[DFT-r2SCAN] tetragonal Al6NbZr (space group P4/mmm) (remark: metallic, and in good metals electrons carry most of the heat): Pugh's ductility index (B/G) = 1.16, longitudinal speed of sound = 7.78 km s⁻¹, S-wave velocity V_S = 4.93 km s⁻¹, mean sound speed = 5.42 km s⁻¹, θ_D = 632 K, minimum lattice thermal conductivity = 1.5 W m-1 K-1
[DFT-r2SCAN] monoclinic AgLa2NiZn (space group P2_1/m): σ_abs/V for a small spherical nanoparticle in water at λ = 400–700 nm = 20 μm²/μm³, σ_abs/V for a small spherical nanoparticle in water at λ = 700–1350 nm = 5.4 μm²/μm³
[DFT-r2SCAN] SrAg3Sn (space group Cm): CIELAB lightness L* = 84, a* value = -2, yellowness (b*) = 3, chroma C* = 4
[r2SCAN+rVV10 with HSE06 band edges] orthorhombic AlMgSe4Y (space group Imma), Mg antisite on the Al site: acceptor level (0/-) above E_v = 0.05 eV, acceptor level (0/-) below E_c = 1.34 eV
[r2SCAN+rVV10] I4/mmm In(001) on P42/nmc ZrO2(001): shortest interatomic distance across the interface = 2.43 Å, interface dipole potential step ΔV = -0.23 eV
[DFT-PBEsol] rhombohedral BeMgSe4Zn2 (space group R3m): softest optical mode frequency at q = 0 (negative if unstable) = 41.08 1/cm, average electronic part of the relative permittivity = 6.371, polarization-averaged long-wavelength refractive index = 2.524
[HSE06 + spin-orbit coupling] interface of In0.0625Al0.4375Ga0.5P with GaP, (001) orientation, at the in-plane lattice constant of GaP: conduction band step from the first layer to the second layer = 0.269 eV, valence band step from the second layer to the first layer = -0.207 eV, theoretical bandgap of the first layer = 2.16 eV, theoretical bandgap of the second layer = 2.22 eV
[BEEF-vdW] monoclinic HfSe4Sn (space group C2/m): E_f = -0.78 eV/atom
[r2SCAN+rVV10 and r2SCAN] trigonal MoS2Se4W2 (space group P3m1): Fröhlich electron-phonon coupling parameter for holes = 0.022, hole polaron binding energy = 0.77 meV, polaron effective mass m_p* (holes) = 0.95 m0
[DFT-r2SCAN] tetragonal As2O8ScY (space group I-4m2): conduction-band effective mass = 0.61 m0
[DFT-r2SCAN] tetragonal BaCa2MgPt (space group P4/mmm): real permittivity ε′ at 633 nm = -5.0, absorptive part ε_2 of the complex permittivity for 633 nm light = 11
[DFT-HSE06] monoclinic O6PdRhSr2 (space group C2/m): size of the largest magnetic moment inside any rhodium atomic sphere = 0.58 Bohr magnetons
[DFT-r2SCAN] rhombohedral Mg2S8Sc3Ti (space group R-3m) (remark: has imaginary modes; may be too low, without LO-TO splitting): high-frequency edge of the phonon DOS = 396 1/cm
[DFT-r2SCAN] Y2Si9B36C (space group Cm): principal EFG component V_zz at the Y site = 5.26 ×10²¹ V/m², electric field gradient asymmetry η at the yttrium nucleus = 0.29, principal EFG component V_zz at the C site = -0.89 ×10²¹ V/m², electric field gradient asymmetry η at the carbon nucleus = 0.07
[DFT-r2SCAN] Ba3GeS4O (space group R3m) (remark: doubtful): harmonic average of the effective mass of holes over crystal directions = 1.591 m0
[DFT-r2SCAN] La2ZnSi3 (space group P-6m2): imaginary part of the dielectric constant due to interband transitions at 0.5 eV = 84, imaginary part of the dielectric constant due to interband transitions at 0.75 eV = 53, imaginary part of the dielectric constant due to interband transitions at 1 eV = 28, imaginary part of the dielectric constant due to interband transitions at 1.25 eV = 24, imaginary part of the dielectric constant due to interband transitions at 1.5 eV = 20, imaginary part of the dielectric constant due to interband transitions at 2 eV = 19
[r2SCAN+U] Mg14FeAlO16 (space group Pmmm): elastic constant C11 = 306 GPa, elastic constant C12 = 102 GPa, elastic constant C13 = 98.4 GPa, elastic constant C22 = 299 GPa, elastic constant C23 = 98.3 GPa, elastic constant C33 = 304 GPa
[vdW-DF3-opt2] cubic AlOSc3 (space group Pm-3m): theoretical E_g = 0.00 eV
[r2SCAN with HSE06 band edges] wurtzite aluminum nitride, As at the Al position: ZPL position for hole capture by a center of charge 0 = 3.12 eV, reorganisation energy λ for hole capture by a centre of charge 0 = 1.26 eV, average vibrational quantum for hole capture by a center of charge 0 = 57 meV, lower limit of the Huang-Rhys parameter for hole capture at q = 0 = 22.0, classical hole capture barrier from the configuration coordinate diagram (initial charge 0) = 0.69 eV, emission peak energy for radiative hole capture in charge state 0 = 1.86 eV
[r2SCAN+U] SrCeScO4 (space group Cmc21): energy above the hull (EAH) = 35 meV per atom, crystal density = 5.47 g/cm^3
[r2SCAN+rVV10] GeSe on HgI2: binding energy between the layers = 12.72 meV Å⁻², vdW gap width = 3.431 Å, potential step due to the interface dipole = 0.011 eV
[r2SCAN+U] trigonal F9Ir2Ni (space group P321), at 300 K: lattice thermal conductivity κ_L in the a direction = 3.5 W m-1 K-1, b-direction phonon thermal conductivity k_ph = 3.5 W m-1 K-1, lattice thermal conductivity κ_l in the c direction = 5.0 W m-1 K-1
[PET-OMat-S (machine-learned potential)] cubic OsPPd (space group F-43m): softest optical mode frequency at q = 0 (negative if unstable) = 201.9 1/cm
[DFT-r2SCAN] Ca4CuAl3 (space group Pmm2): elastic constant C11 = 34.6 GPa, elastic constant C12 = 30.8 GPa, elastic constant C13 = 24.2 GPa, elastic constant C22 = 79.5 GPa, elastic constant C23 = 22.8 GPa, elastic constant C33 = 61.4 GPa
[DFT-r2SCAN] tetragonal AlBa2In3Zn4 (space group P-4m2): σ_abs/V for a small spherical nanoparticle in water at λ = 400–700 nm = 16 μm²/μm³, σ_abs/V for a small spherical nanoparticle in water at λ = 700–1350 nm = 6.9 μm²/μm³
[DFT-r2SCAN] hexagonal InNi3Sn2 (space group P6/mmm): E_f = -0.25 eV/atom
[r2SCAN shifted to the HSE06 gap + spin-orbit coupling] orthorhombic BiKLi2 (space group Pmmn): theoretical offset of the absorption onset above the band gap = 0.19 eV, direct absorption edge (α = 10 μm⁻¹) = 2.05 eV, direct contribution to the absorption coefficient at 589 nm = 12 per μm, ideal PCE at 0.5 μm absorber thickness (direct transitions only) = 14.2 %
[DFT-r2SCAN] orthorhombic Ag3Al2Y (space group Cmcm): CIELAB lightness L* = 79, a* value = 0.00, yellowness (b*) = 2, chroma C* = 2
[DFT-HSE06] PbSi3CGe3 (space group Pmm2): E_f = 0.31 eV/atom
[DFT-r2SCAN] monoclinic AuSn2Sr (space group P2_1/m): elastic constant C11 = 67.6 GPa, elastic constant C12 = 38.6 GPa, elastic constant C13 = 36.4 GPa, elastic constant C22 = 85.0 GPa, elastic constant C23 = 48.3 GPa, elastic constant C33 = 108 GPa
[DFT-r2SCAN] MgAg2Sb (space group P4/mmm) (remark: metallic, and in good metals electrons carry most of the heat): Pugh's ductility index (B/G) = 3.26, longitudinal speed of sound = 3.70 km s⁻¹, S-wave velocity V_S = 1.73 km s⁻¹, mean sound speed = 1.95 km s⁻¹, θ_D = 214 K, minimum lattice thermal conductivity = 0.54 W m-1 K-1
[PET-MAD-S 1.6 (machine-learned potential)] monoclinic Pt3Si: mean atomic volume = 15.0 Å3/atom